With HSE06, we obtain for a sheet of americium(III) oxybromide (strained +2.25% along both in-plane axes) (remark: doubtful) an EA of 4.44 eV.

With r2SCAN+U, we obtain for Lu2FeTiO6 (P-1, No. 2) a Ti 3d electron count per atom (filled states) of 1.9, a barycentre of the filled part of the Ti 3d band referenced to the valence band edge Ev of -4.91 eV, an O 2p electron count per atom (filled states) of 5.0 and a barycentre of the filled part of the O 2p band referenced to the valence band edge Ev of -3.98 eV.

With r2SCAN+rVV10, we obtain for a (10-17)-oriented surface of calcite-type cadmium(II) carbonate an E_surf of 0.79 J/m^2.

With r2SCAN+rVV10, we obtain for a (0001)-oriented surface of Bi6GeSe10 (R-3m, No. 166) (Se termination above Bi, Se, Bi, Se, Se, Bi, Se and Ge, from the bulk band edges) a surface EA of 5.03 eV.

With r²SCAN, we obtain for wurtzite beryllium sulphide (P6_3mc, No. 186) ((0001) in-plane biaxial strain of +1%) a unit-cell edge length a of 3.471 Å, a cell length c of 5.648 Å, a density of 2.314 g/cm^3, an average nearest-neighbour interatomic distance of 2.119 Å, a shortest Be–neighbor distance in the first coordination shell of 2.119 Å and a maximum first-shell bond length around beryllium of 2.124 Å. As measured, unstrained BeS (cubic, F-43m) has a density of 2.36 g/cm³ (298 K).

Calculations on Bi2Mo2O9 (P21/c) with PBEsol, harmonic, on the crystal relaxed again in that yield a maximum phonon frequency at Γ with the non-analytical term correction of 907 cm⁻¹.

With r²SCAN, we obtain for Sc-site Ta (TaSc) in ScPdIn5 (P4/mmm, No. 123) (1/4 substitution) a substitutional energy of 3.11 eV.

With r²SCAN, we obtain for SmCo2B2 (I4/mmm) a N(EF) of 0.33 per eV per atom.

Calculations on C4H11Br2N (Pnma) with r2SCAN+rVV10 shifted to the HSE06 gap yield an optical absorption edge at 1 μm⁻¹ (direct transitions only) of 5.57 eV, a calculated absorption onset relative to the band gap of 0.06 eV, an optical absorption edge at 10 μm⁻¹ (direct transitions only) of 5.64 eV, a 589 nm absorption coefficient due to k-conserving transitions of 0.00 per μm and an ideal solar cell efficiency η (thickness L = 0.5 μm, direct absorption) of 0.0 %.

With SevenNet-0 (machine-learned potential), we obtain for Nb2VSi2 (P4/mbm, No. 127) a K0 of 176 GPa.

Calculations on Zr4ON3F5 (P21/c) with r²SCAN yield a F 2p electron count per atom (filled states) of 5.6 and a barycentre of the filled part of the F 2p band referenced to the valence band edge Ev of -5.35 eV.

Calculations on Y4CuO7 (C2/m, No. 12) with r²SCAN yield a me* along b of 0.89 mₑ.

Calculations on BiCrO4 (Cmmm, No. 65) with r2SCAN+U yield a Bi 6s electron count per atom (filled states) of 1.0, a barycentre of the filled part of the Bi 6s band referenced to the valence band edge Ev of -10.07 eV, a Bi 6p electron count per atom (filled states) of 1.1, a barycentre of the filled part of the Bi 6p band referenced to the valence band edge Ev of -5.34 eV, a Cr 3d electron count per atom (filled states) of 4.0 and a barycentre of the filled part of the Cr 3d band referenced to the valence band edge Ev of -2.47 eV.

Calculations on La2ZrS5 (Pnma, No. 62) (absolute temperature 600 K) with r²SCAN yield a frequency at which the normalised accumulated lattice thermal conductivity reaches 50% of 45 cm⁻¹ and a frequency at which the normalised accumulated lattice thermal conductivity reaches 90% of 132 cm⁻¹.

Calculations on Sr2SmSbO6 (P2_1/c, No. 14) with r2SCAN with HSE06 band edges yield a p-type limit of EF − EV of 1.23 eV and an n-type Fermi-level limit below the conduction band edge of 1.78 eV.

Calculations on TaAl (P-6m2, No. 187) with vdW-DF yield a density of states within about 0.2 eV of the Fermi energy of 0.503 states/eV per atom and an average Fermi velocity of 5.712 10⁵ m/s.